## Mg2GeO4 [Imma]
r2SCAN results
isochoric molar heat capacity at 50 K: 7.0 J/(mol K)
isochoric molar heat capacity at 100 K: 32.2 J/(mol K)
isochoric molar heat capacity at 200 K: 89.6 J/(mol K)
isochoric molar heat capacity at 298 K: 123.9 J/(mol K)
isochoric molar heat capacity at 600 K: 158.9 J/(mol K)
isochoric molar heat capacity at 1000 K: 168.7 J/(mol K)

## Mg2SeS [R-3m]
r2SCAN, harmonic, at constant volume results
harmonic heat capacity C_V at 298 K (r2SCAN): 92.0 J/(mol K)

## rhombohedral Li3Zn2 [R-3m, #166]
r2SCAN results
E_hull: 1 meV/atom
cohesive energy: 1.70 eV per atom
DOS at the Fermi level: 0.33 per eV per atom
band-structure Sommerfeld coefficient γ_band: 3.85 mJ/(mol K²)
theoretical density: 3.37 g/cm3

## cubic Ba2ZrTaO6 [Fm-3m, #225]
r2SCAN, harmonic, at constant volume results
harmonic heat capacity C_V at 298 K (r2SCAN): 206 J/(mol K)

## monoclinic MnAl2 [C2/c, #15]
r2SCAN results
E_hull: 32 meV/atom
cohesive energy: 3.70 eV per atom
DOS at the Fermi level: 0.34 per eV per atom
band-structure Sommerfeld coefficient γ_band: 2.40 mJ/(mol K²)
theoretical density: 4.27 g/cm3

## InAl5N6 [R3]
PET-OMAD-S (machine-learned potential) results
wavenumber of the lowest-lying optical phonon at the Brillouin zone centre (negative if imaginary): 155.1 cm⁻¹
mean coefficient of linear thermal expansion at T = 300 K: 3.345 ×10⁻⁶ K⁻¹
Grüneisen constant γ at 300 K: 0.767
heat capacity at constant pressure (300 K): 195.1 J/(mol K)
entropy at 298.15 K: 150.4 J/(mol K)

## orthorhombic Sr7Al3N2 [Cmmm, #65]
r2SCAN results
E_hull: 182 meV/atom
cohesive energy: 3.15 eV per atom
DOS at the Fermi level: 0.49 per eV per atom
band-structure Sommerfeld coefficient γ_band: 13.9 mJ/(mol K²)
theoretical density: 3.42 g/cm3

## monoclinic Ba6InI5 [C2/m, #12]
r2SCAN+rVV10 results
E_hull: 0.0 meV/atom
cohesive energy: 3.39 eV per atom
DOS at the Fermi level: 0.42 per eV per atom
band-structure Sommerfeld coefficient γ_band: 11.8 mJ/(mol K²)
theoretical density: 5.00 g/cm3
ΔE_f with SOC: -1.446 eV per atom

## tetragonal LaCoPdP2 [P4/nmm, #129], (1 1 0) surface plane, 4.1 Å thick layer
PBEsol+DMFT results
Sommerfeld constant: 6.560 mJ/(mol K²)

## monoclinic Zr6Ga3C2N [C2/m, #12]
r2SCAN results
E_hull: 71 meV/atom
cohesive energy: 6.20 eV per atom
DOS at the Fermi level: 0.22 per eV per atom
band-structure Sommerfeld coefficient γ_band: 6.4 mJ/(mol K²)
theoretical density: 6.63 g/cm3

## MnCoZn4 [C2/m]
r2SCAN results
E_hull: 51 meV/atom
cohesive energy: 2.36 eV per atom
DOS at the Fermi level: 0.32 per eV per atom
band-structure Sommerfeld coefficient γ_band: 4.44 mJ/(mol K²)
theoretical density: 7.82 g/cm3

## monoclinic Be2GeO4 [P2_1/c, #14]
r2SCAN, quasi-harmonic to first order, at constant pressure, with the electrons' part, if any results
constant-pressure heat capacity C_p at 300 K computed with the r2SCAN functional: 105.7 J/(mol K)

## Zr6PdAs2 [P-62m]
r2SCAN results
E_hull: 40 meV/atom
cohesive energy: 5.72 eV per atom
DOS at the Fermi level: 0.73 per eV per atom
band-structure Sommerfeld coefficient γ_band: 15.39 mJ/(mol K²)
theoretical density: 7.36 g/cm3

## amorphous Ge0.44Te0.3Sb0.2As0.06
r2SCAN+rVV10 results
remark: a learned potential made the glass
vibrational entropy at 300 K: 5.17 k_B per atom
zero-point vibrational energy: 23.4 meV/atom

## hexagonal CaO (calcium oxide) [P6_3/mmc, #194]
LDA results
wavenumber of the lowest-lying optical phonon at the Brillouin zone centre (negative if imaginary): 203.1 cm⁻¹
mean coefficient of linear thermal expansion at T = 300 K: 8.270 ×10⁻⁶ K⁻¹
CTE perpendicular to c at 300 K: 6.934 ×10⁻⁶ K⁻¹
linear thermal expansion coefficient parallel to the c axis at 300 K: 10.94 ×10⁻⁶ K⁻¹
Grüneisen constant γ at 300 K: 1.162
heat capacity at constant pressure (300 K): 41.42 J/(mol K)
experiment: CaO (Fm-3m): linear thermal expansion coefficient = 13 10⁻⁶/K (mean value up to 1200 C), linear thermal expansion coefficient = 13.1 10⁻⁶/K, Grüneisen parameter = 1.35 (300 K); CaO (cubic, Fm-3m): linear thermal expansion coefficient = 13.8 10⁻⁶/K (293 to 1273 K); CaO (lime, Fm-3m): heat capacity = 42.8 J/(mol K) (298 K)

## monoclinic Fe2CoNiB4 [Pm, #6], ordered Pm structure
PBEsol+DMFT results
Sommerfeld constant: 47.040 mJ/(mol K²)